Ti5ZnSb3 [P6_3/mcm] was studied in GGA-PBEsol, where its conventional cell volume equals 310.1 Å³ and its number of atoms in the cell equals 18.